DFT results

Within rev-vdW-DF2, Mo4SeTe7 (P3m1) is found to have a cell volume of 296.4 Å³ and a number of formula units Z of 1. the scandium gallium nitride Sc2GaN3 (C2/c) was studied in DFT-r2SCAN, where its unit cell volume equals 258.9 Å³, its number of formula units Z equals 4 and its volume per atom equals 10.79 Å³. the ruthenium gallium germanide Ru2GaGe (Fm-3m) was studied in r2SCAN+rVV10, where its volume of the conventional unit cell (Z = 4) equals 213.9 Å³ and its volume per atom equals 13.37 Å³. GaS (gallium monosulfide) (R-3m) was studied in DFT-r2SCAN, where its volume of the unit cell (hexagonal axes, Z = 6) equals 270.7 Å³.